First-principles data

formula, symmetry, theory, result
HfTi₂C₂, #166, PBEsol, unit cell volume (hexagonal axes) 192.4 Å³; number of atoms in the cell 15
BaSrMgGa2As4, Cm, r2SCAN, unit cell volume (18 atoms) 450.2 Å³